In4ZnCdO8 (R3m, No. 160), ε_biax = +1.6% in the (0001) plane, all other strains zero
functional: DFT (PBEsol)
lowest optical phonon at the zone centre (negative if imaginary): 73.62 cm⁻¹

Eu2Pt3Si5 (Ibam)
functional: DFT (r2SCAN)
width of hyperbolic range: 0.00 eV
mean interband ε2 from 800 to 2500 nm: 41

indium replacing silicon at the interface between NiSi2(001) and Si(001), 1.69 × 10¹⁴ atoms per square centimeter
functional: hybrid DFT (HSE06)
remark: an idealized interface; the same calculation in r2SCAN failed its lab check
electron barrier: 0.28 eV
hole barrier: 0.87 eV

Ce2SBr2 (R-3m, No. 166)
functional: r²SCAN+rVV10
plasma frequency: 1.72 eV
rms Fermi velocity: 2.56 ×10⁵ m/s
resistivity times mean free path: 44.1 ×10⁻¹⁶ Ω m²
lowest plasma frequency: 0.10 eV
highest plasma frequency: 2.11 eV
resistivity times mean free path along best axis: 29.5 ×10⁻¹⁶ Ω m²

CuY2RbS4 (Cmcm, No. 63)
functional: r²SCAN shifted to the HSE06 gap
refractive index at long wavelengths: 2.34
electronic permittivity: 5.48
refractive index at 589 nm: 2.49
birefringence at long wavelengths: 0.128
birefringence at 589 nm: 0.160
onset of direct absorption at 1 per μm: 2.56 eV

NiTa3 (P4/mmm, No. 123)
functional: DFT (PBEsol)
remark: without LO-TO splitting
top optical phonon: 200 cm⁻¹

Ti4AlN3 MAX phase
functional: r²SCAN + SOC
remark: The undoped crystal's own electrons and holes change the coefficient by 10 μV/K or more up to 10²¹ per cm³ at 300 K, up to 10²¹ at 600 K and up to 10²¹ at 900 K, and the second set's often at heavier doping and lower temperature too. Those values, of which some even have their sign reversed, hang on the overlap, and on giving electrons and holes the same relaxation time. r2SCAN can close a real gap. HSE06 gives these bands no gap
undoped conductivity over relaxation time (a, 300 K): 53 ×10¹⁸ per Ω m s
undoped conductivity over relaxation time (a, 600 K): 66 ×10¹⁸ per Ω m s
undoped conductivity over relaxation time (a, 900 K): 79 ×10¹⁸ per Ω m s

YAgSeS (P21), electrons
functional: r²SCAN + SOC
Seebeck coefficient at 900 K (doping 1e+18 per cm³): -595 μV/K
Seebeck coefficient at 900 K (doping 1e+19 per cm³): -400 μV/K
Seebeck coefficient at 900 K (doping 1e+20 per cm³): -230 μV/K
Seebeck coefficient at 900 K (doping 1e+21 per cm³): -136 μV/K

EuCaP2O7 (P-1, No. 2)
functional: DFT (r2SCAN)
energy of formation: -2.98 eV per atom

CoCrTi2As2 (P2_1/m, No. 11), (110) facet
functional: r²SCAN+rVV10
work function: 4.13 eV

Li2FeO3 (C2)
functional: r²SCAN+U
electron density of states mass: 12 m_e
effective density of conduction states at 300 K: 9.9e+20 per cm³
distance to the next conduction band of its spin: 0.02 eV
hole mass: 7.5 m_e
hole density of states mass: 14 m_e
effective density of valence states at 300 K: 1.3e+21 per cm³

MnNiSi4 (P4/mmm)
functional: MACE-MPA-0 (machine-learned potential)
lowest optical phonon at the zone centre (negative if imaginary): 87.70 cm⁻¹

ZnCuF5 (C2/c, No. 15)
functional: DFT (r2SCAN)
quadrupole coupling size (Zn): 16.4 MHz
highest NQR line (Zn): 4.77 MHz

NiAs-type aluminum arsenide, calculated at 300 K
functional: DFT (r2SCAN)
median free path (heat carriers): 7.5 nm
median speed (heat carriers): 2.9 km/s
median lifetime (heat carriers): 2.6 ps

Pt4SrP6 (C2/c, No. 15), As dopant on a P site (site 3 of 3), 1 out of 24
functional: DSH
theoretical widest gap near the Fermi level: 0.627 eV
theoretical gap between filled and empty levels: 0.627 eV

C8H14O4 (P1, No. 1)
functional: HSE06+D3(BJ)
theoretical band gap: 6.80 eV

MnCa2Cl6 (Pnnm, No. 58)
functional: r²SCAN+U+rVV10
energy above hull: 16 meV/atom
density: 2.45 g/cm³

Ti4Hg3SrO12 (Im-3, No. 204)
functional: DFT (r2SCAN)
theoretical band gap: 2.04 eV

Na2BaSiO4 (I-42m)
functional: DFT (r2SCAN)
volume: 14.1 Å³ per atom

MoICl3 (Cc, No. 9)
functional: hybrid DFT (HSE06)
sizes of the largest moments within atomic spheres (Mo): 1.70 μB
sizes of the largest moments within atomic spheres (I): 0.30 μB

CuRuSc2 (P4/mmm, No. 123)
functional: DFT (r2SCAN)
nearest neighbours (Sc–Ru): 2.75 Å
nearest neighbours (Sc–Cu): 2.83 Å

LaAu2Al2 (P4/nmm)
functional: DFT (r2SCAN)
field gradient Vzz (La): 5.85 ×10²¹ V/m²
field gradient's asymmetry (La): 0.00
quadrupole coupling size (La): 29.2 MHz
highest NQR line (La): 6.25 MHz

C30H18N6O4S12 (P-1)
functional: r²SCAN+rVV10
nearest neighbours (H–N): 1.03 Å
nearest neighbours (C–H): 1.08 Å
nearest neighbours (C–N): 1.16 Å
nearest neighbours (C–O): 1.24 Å
nearest neighbours (C–C): 1.35 Å
nearest neighbours (C–S): 1.71 Å

Co2La4Ca (P-1, No. 2)
functional: DFT (r2SCAN)
mean spins within spheres (Co): 0.51 μB